Simulation summary

compound  symmetry  method  result
BC8 germanium  -  GFN1-xTB (tight binding)  unit cell volume 361.1 Å³; number of atoms in the cell 16
orthorhombic Pb4SSe2Te  Pmmm, #47  LAK  unit-cell volume 256.3 Å³; number of formula units Z 1; volume per atom 32.04 Å³